First-principles data

- TlSrBr3 (P21/m): r2SCAN+rVV10 E_hull 64 meV atom⁻¹, cohesive energy 3.53 eV/atom, crystallographic density D_x 4.87 g/cm^3, formation energy with SOC -1.748 eV/atom
- ruthenium diboride (001) [Pmmn]/niobium arsenide (001) [I41md]: r2SCAN+rVV10 shortest interatomic distance across the interface 2.29 Å
- DyCu2P2 (P-3m1): r²SCAN crystallographic density D_x 6.98 g/cm^3, density of states at the Fermi level 0.441 per eV per atom
- La2Ni3IrAs4 (P-4m2): r²SCAN cell volume per atom 17 Å^3/atom
- BeInAlS4 (I-4): r²SCAN energy separation between the two highest valence bands 0.00 eV
- Y2SeS2 (Immm): r2SCAN and r2SCAN+rVV10 highest infrared-active longitudinal optical mode frequency 372 cm^-1
- Na2MgH4 (I4/mmm): LDA (remark: doubtful) directionally averaged hole effective mass (harmonic mean) 0.934 m0
- IrPdSn4 (P4/mmm): r²SCAN CIELAB lightness 79, colour parameter a* -1, CIE b* 1, chroma (C*_ab) 1
- CuAu-ordered InAlAs2, Mg-on-In substitution, in the growth that favours it most: r2SCAN+rVV10 with HSE06 band edges defect formation energy of the 0 charge state for E_F at the valence band edge 0.99 eV, defect formation energy of the -1 charge state for E_F at the valence band edge 1.02 eV
- C14H17IO3 (P-1): r2SCAN+rVV10 shifted to the HSE06 gap direct-transition absorption onset at α = 1 × 10⁴ cm⁻¹ 4.90 eV, theoretical E_onset − E_g 0.02 eV, direct-transition absorption onset at α = 10 × 10⁴ cm⁻¹ 5.02 eV, direct-transition absorption coefficient α(589 nm) 0.00 per μm, ideal solar cell efficiency for a 0.5 μm thick absorber with direct absorption only 0.0 %
- MgCdBe2Se4 (I-42m): r2SCAN+rVV10 crystallographic density D_x 4.50 g/cm^3, energy relative to competing phases 80 meV atom⁻¹, cohesive energy 3.66 eV/atom
- Cs2MnSiO4 (Cmc21): r2SCAN+U Bader volume averaged over Cs sites 34.2 Å^3, Bader volume averaged over Mn sites 12.4 Å^3, Bader volume averaged over Si sites 2.9 Å^3, Bader volume averaged over O sites 17.6 Å^3
- VGe2 (I4/mmm), +1.8% shear strain between [001] and [110]: HSE06 (remark: without LO-TO splitting) highest optical phonon frequency at Γ 258 cm^-1
- Li2Ti2CoIrGe2 (P-4m2): r2SCAN shifted to the HSE06 gap refractive index n (λ → ∞) 4.12, high-frequency dielectric constant ε_∞ 17.0, real part of the complex refractive index at 589 nm 5.67, birefringence Δn at long wavelengths 0.033, birefringence Δn at 589 nm 0.009, direct-transition absorption onset at α = 1 × 10⁴ cm⁻¹ 2.05 eV
- VHTe2 (R3m): r2SCAN+rVV10 E_hull 105 meV atom⁻¹, cohesive energy 3.38 eV/atom, crystallographic density D_x 6.79 g/cm^3, formation energy with SOC -0.302 eV/atom
- hexagonal Na3Sb (P63/mmc): r2SCAN+D4 E_form -0.6 eV/atom; vs expt.: formation enthalpy -200 kJ/mol, or -0.52 eV/atom
- C12H8BrClN2O4 (P-1): HSE06 theoretical energy gap 3.2 eV
- Cu8FeGa7O16 (P1): r²SCAN cell volume per atom 12 Å^3/atom
- Ba9Ca3La4Fe8O30 (P1): r2SCAN+U E_form -2.8 eV/atom
- HfTi2AgN (P4/mmm): r²SCAN imaginary dielectric function ε_2 (interband only) at 0.5 eV 28, imaginary dielectric function ε_2 (interband only) at 0.75 eV 18, imaginary dielectric function ε_2 (interband only) at 1 eV 31, imaginary dielectric function ε_2 (interband only) at 1.25 eV 28, imaginary dielectric function ε_2 (interband only) at 1.5 eV 26, imaginary dielectric function ε_2 (interband only) at 2 eV 20
- hexagonal La2O3, lanthanum–oxygen divacancy: r²SCAN (remark: the host may rearrange around v_La–v_O(+1); the host may rearrange around v_La–v_O(0)) metastable trap level E_t − E_v (+/0) 1.00 eV
- YSb3Te6 (P21/m), (10-2) surface plane: r²SCAN surface energy σ 0.1 J m⁻²
- OsTe2 (Pa-3): RPBE lattice parameter along the a axis 6.507 Å; vs expt.: a = 6.37 Å (C2 (pyrite type))
- Y2NiRu3 (R-3m): r²SCAN Drude plasma frequency 3.4 eV, rms Fermi velocity 0.42 ×10⁶ m/s, ω_log 15 meV, ħω̄_2 16 meV, electron-phonon coupling constant λ times mean square phonon energy 130 meV², energy below which phonons contribute 50% of the EPC constant λ 15 meV
- BiGeTe3 (C2/m): r2SCAN + spin-orbit coupling (remark: The undoped crystal's own electrons and holes change the coefficient by 10 μV/K or more up to 10²⁰ per cm³ at 300 K, up to 10²¹ at 600 K and up to 10²¹ at 900 K, and the second set's often at heavier doping and lower temperature too. Those values, of which some even have their sign reversed, hang on the overlap, and on giving electrons and holes the same relaxation time. r2SCAN can close a real gap. HSE06 gives these bands no gap) smallest principal value of intrinsic σ/τ at 600 K 12 ×10¹⁸ per Ω m s
- ZrNi6Al (P4/mmm), at 8 GPa: WC mean density of states in a window of roughly ±0.2 eV centred on E_F 0.715 states/eV per atom
- Cs2PdSe2 (Immm), on the lattice of Cs2PdS2: r²SCAN theoretical smallest direct gap 1.683 eV
- MgCu6Ga6 (Immm): r²SCAN real part of the dielectric function at 633 nm -14, ε″(633 nm) 28
- Cu3VTe3Se (R3m), mobile electrons: r2SCAN + spin-orbit coupling (remark: The undoped crystal's own electrons and holes change the coefficient by 10 μV/K or more up to 10¹⁹ per cm³ at 600 K and up to 10²⁰ at 900 K, and the second set's often at heavier doping and lower temperature too. Those values, of which some even have their sign reversed, hang on the gap, and on giving electrons and holes the same relaxation time. r2SCAN usually makes a gap too narrow. HSE06 gives these bands a gap of 1.03 eV) Seebeck coefficient at 900 K and a carrier concentration of 1e+18 cm⁻³ 256 μV/K, Seebeck coefficient at 900 K and a carrier concentration of 1e+19 cm⁻³ 67 μV/K, Seebeck coefficient at 900 K and a carrier concentration of 1e+20 cm⁻³ -417 μV/K, Seebeck coefficient at 900 K and a carrier concentration of 1e+21 cm⁻³ -256 μV/K
- Zr6AgAs2 (P-62m): r²SCAN Zr 4d orbital occupancy per atom 3.1, centre of gravity of the occupied Zr 4d states with respect to the Fermi energy -1.61 eV, Ag 4d orbital occupancy per atom 9.5, centre of gravity of the occupied Ag 4d states with respect to the Fermi energy -5.98 eV, As 4s orbital occupancy per atom 1.5, centre of gravity of the occupied As 4s states with respect to the Fermi energy -11.61 eV
- MnInGaO4 (Imma): HSE06 theoretical energy gap 1.4 eV
- Ti6PtAl2 (P-62m): r²SCAN modulus of rigidity 67.5 GPa, Young's modulus E 173 GPa, Poisson ratio (ν) 0.28, crystallographic density D_x 5.89 g/cm^3, hydrostatic bulk modulus 132 GPa, universal elastic anisotropy index 0.09